Computed values

r²SCAN predicts that the Ca-Ag-Zn compound CaAgZn in C2/m, #12 has a hull distance of 3 meV/atom, a cohesive energy per atom of 2.44 eV per atom, a N(E_F) of 0.54 per eV per atom, a band-structure Sommerfeld coefficient γ_band of 3.84 mJ/(mol K²) and a density ρ of 5.41 g cm⁻³.